HISS predicts that the (111) surface plane of cubic In3Sn (Pm-3m, no. 221) (10.8 Å thick film) (remark: doubtful) has a density of electronic states g(E) within roughly 0.2 eV on either side of the Fermi level of 0.440 states/eV per atom.